Simulation summary

At the WC level, the (110) surface of FeNi5 (P4/mmm) (6.9 Å film) shows a net spin moment of 1.0 Bohr magnetons per atom.
At the r2SCAN + SOC level, electron transport in HgCdTe₂ (I4̄2d) (remark: The undoped crystal's own electrons and holes change the coefficient by 10 μV/K or more up to 10¹⁸ per cm³ at 600 K and up to 10¹⁸ at 900 K, and the second set's often at heavier doping and lower temperature too. Those values hang on the gap, and on giving electrons and holes the same relaxation time. r2SCAN usually makes a gap too narrow. HSE06 gives these bands a gap of 0.48 eV) shows a peak thermoelectric power factor per relaxation time at room temperature for a thermopower magnitude of 100 μV/K or more of 0.47 ×10¹⁰ W/(m K² s), a peak thermoelectric power factor per relaxation time at 600 K for a thermopower magnitude of 100 μV/K or more of 1.7 ×10¹⁰ W/(m K² s) and a peak thermoelectric power factor per relaxation time at 900 K for a thermopower magnitude of 100 μV/K or more of 3.4 ×10¹⁰ W/(m K² s).
According to DFT (r2SCAN), TiCoNi (P3̄m1) has a mean Co spin magnetic moment including the spin polarization it induces of 1.16 μ_B.
According to Boltzmann equation in PET-MAD, on a structure that the potential relaxed and DFT didn't, KZnGa₃P₄ (R3m) (temperature: 300) has a mean lattice thermal conductivity κL at room temperature (BTE, machine learning potential) of 7.94 W/mK, a lattice contribution to the thermal conductivity at room temperature, maximum over all directions (Boltzmann transport, machine-learnt potential) of 11.04 W/mK, a phonon thermal conductivity κph in the direction where it is lowest, from the Boltzmann equation with an ML potential at room temperature of 1.74 W/mK, a highest-to-lowest directional ratio of lattice thermal conductivity κl at room temperature obtained by solving the BTE with a machine learning potential (MLP) of 6.34, a directionally averaged lattice thermal conductivity κL of the isotopically pure crystal at room temperature from the phonon BTE with an ML potential of 8.29 W/mK and a mean frequency-normalised phonon linewidth at room temperature from MLIP-based Boltzmann transport of 1.02 %.
According to r2SCAN+rVV10, PS₅Cl (P1) has a nearest-neighbour P–S distance of 1.92 Å, a S–S nearest-neighbor distance of 2.04 Å and a nearest-neighbour P–Cl distance of 2.05 Å.
According to HSEsol, the (1 0 0) surface of CdHg₄Se₃Te₂ (Imm2) (4.5 Å film) has a calculated minimum vertical band gap of 1.797 eV.
At the r2SCAN+rVV10 shifted to the HSE06 gap level, C₁₃H₁₁ClCuN₃ (Cmc2₁) shows a long-wavelength limit of the optical refractive index n∞ of 2.05, an electronic contribution to the dielectric constant of 4.19, a real part of the complex refractive index at 589 nm of 2.23, a long-wavelength refractive-index anisotropy of 0.818, a Δn at 589 nm of 1.103 and a lowest photon energy with direct absorption coefficient α_dir ≥ 1 μm⁻¹ of 2.77 eV.
At the DFT (r2SCAN) level, Sc₃Pd₂Ga (P4/mmm) shows an elastic shear modulus of 36.7 GPa, a modulus of elasticity of 98.7 GPa, a Poisson ratio (ν) of 0.34, a mass per unit volume of 6.36 g/cm³, a B of 106 GPa and a universal anisotropy factor AU of 1.2.
At the DFT (PBEsol) level, Lu₄Sb₂BiAs (R3m) (R3m order with 30% unlike pairs) shows a mean atomic volume of 26 A^3/atom.
At the the Bethe-Salpeter equation for an X-ray absorption spectrum (on r2SCAN's bands) level, Au₂GaBS₄ (I4̄) shows a BSE-calculated cross-section σ at the first peak of the sulfur K-edge NEXAFS spectrum of 0.28 Mb.
At the DFT (r2SCAN) level, La3GaC (C2/m) shows a formation energy per atom of -0.4 eV/atom.
At the r2SCAN+U level, K₂Zn₄Mn₂Si₄O₁₅ (Imm2) shows a u_rms(Mn) along a at 298 K of 0.080 Å, a Mn rms displacement from equilibrium along b, ⟨u_b²⟩^(1/2), at 298 K of 0.092 Å, a √⟨u_c²⟩ of Mn at 298 K of 0.096 Å, a u_rms(Si) along a at 298 K of 0.076 Å, a Si rms displacement from equilibrium along b, ⟨u_b²⟩^(1/2), at 298 K of 0.083 Å and a √⟨u_c²⟩ of Si at 298 K of 0.079 Å.